Computed values

- GdMg₄Pd₄Ag (space group P4/m, no. 83): r2SCAN unit cell volume 175.1 Å³, number of formula units Z 1, volume per atom 17.51 Å³
- Y₃AuZn₈ (space group R3m, no. 160): r2SCAN unit cell volume (hexagonal axes) 643.3 Å³, number of formula units Z 3
- WNi2 (space group P6/mmm): MACE-MPA-0 (machine-learned potential) unit cell volume 37.10 Å³, number of formula units Z 1
- Cd4ZnSe2Te3 (space group R3m): AM05+U unit cell volume (hexagonal axes) 925.7 Å³, number of formula units Z 3
- TiNb₂Mo₅ (space group I4/mmm, no. 139): r2SCAN unit cell volume (16 atoms) 258.4 Å³, volume per atom 16.15 Å³
- FeCoNi3 (space group Cm): r2SCAN unit cell volume (10 atoms) 108.3 Å³
- BeB2O4 (space group P1): r2SCAN unit cell volume (Z = 4) 198.8 Å³
- SrCd2PAs (space group P4mm): r2SCAN unit cell volume (Z = 1) 140.0 Å³
- In₂GaAlSb₄ (space group P3m1, no. 156): PBE unit cell volume 266.0 Å³, number of atoms in the cell 8
- Th₇P₈ (space group Fm3̄m, no. 225): r2SCAN unit cell volume 1619 Å³, number of formula units Z 4, volume per atom 26.99 Å³
- NbSbCl (space group R3m, no. 160): optB88-vdW unit cell volume (hexagonal axes, 9 atoms) 212.3 Å³
- NaLaHf₂O₆ (space group R3, no. 146): SevenNet-l3i5 (machine-learned potential) unit cell volume (hexagonal axes) 405.7 Å³, number of atoms in the cell 30
- Ni3Si5P (space group P3m1): LDA unit cell volume 115.5 Å³, number of atoms in the cell 9
- TaRu₂ (space group P6₃/mmc, no. 194): HSE06 unit cell volume (Z = 2) 88.81 Å³
- BaLaZn₂Si₂ (space group P3̄m1, no. 164): PBEsol unit cell volume 142.3 Å³, number of formula units Z 1
- TiAg₃ (space group Fm3̄m, no. 225): PBEsol unit cell volume (Z = 4) 263.6 Å³, volume per atom 16.48 Å³